Formula  Space group  Functional  Result
Zr2AlB2  Cmmm  r2SCAN meta-GGA  unscreened plasma energy of free electrons 3.76 eV; least unscreened plasma energy over polarisations 3.17 eV; lowest plasmon 18.67 eV; sunlight absorbed by an opaque piece 48 %; daylight through a 10 nm film 25 %; width of hyperbolic range 0.00 eV
Mo2Fe3Co  P6_3/mmc  r2SCAN meta-GGA  unscreened plasma energy of free electrons 2.91 eV; least unscreened plasma energy over polarisations 2.77 eV; lowest plasmon 9.65 eV; sunlight absorbed by an opaque piece 38 %; daylight through a 10 nm film 12 %; width of hyperbolic range 0.00 eV
YIrBi  F-43m  r2SCAN+rVV10  unscreened plasma energy of free electrons 4.22 eV; lowest plasmon 1.38 eV; width of clear window above plasmon 0.00 eV; sunlight absorbed by an opaque piece 56 %; daylight through a 10 nm film 38 %; mean interband ε2 from 800 to 2500 nm 10
RuIr3Si2  Pmc2_1  r2SCAN meta-GGA  unscreened plasma energy of free electrons 2.95 eV; least unscreened plasma energy over polarisations 2.73 eV; sunlight absorbed by an opaque piece 43 %; daylight through a 10 nm film 18 %; width of hyperbolic range 0.00 eV; mean interband ε2 from 800 to 2500 nm 38
ZrCo2Al5  I4/mmm  r2SCAN meta-GGA  unscreened plasma energy of free electrons 3.31 eV; least unscreened plasma energy over polarisations 2.36 eV; lowest plasmon 17.56 eV; sunlight absorbed by an opaque piece 48 %; daylight through a 10 nm film 25 %; width of hyperbolic range 0.00 eV
Ca2Pd2Pt  Immm  r2SCAN meta-GGA  unscreened plasma energy of free electrons 3.44 eV; least unscreened plasma energy over polarisations 2.76 eV; lowest plasmon 7.96 eV; sunlight absorbed by an opaque piece 48 %; daylight through a 10 nm film 35 %; width of hyperbolic range 0.00 eV
SrNi3Cu9  C2/m  r2SCAN meta-GGA  unscreened plasma energy of free electrons 4.20 eV; least unscreened plasma energy over polarisations 3.96 eV; lowest plasmon 8.62 eV; plasmonic quality −ε1/ε2 at 633 nm 0.39; sunlight absorbed by an opaque piece 35 %; daylight through a 10 nm film 27 %
Bi4As3S  Pm  r2SCAN+rVV10  unscreened plasma energy of free electrons 4.56 eV; least unscreened plasma energy over polarisations 3.32 eV; lowest plasmon 16.87 eV; plasmonic quality −ε1/ε2 at 633 nm 0.24; sunlight absorbed by an opaque piece 30 %; daylight through a 10 nm film 8 %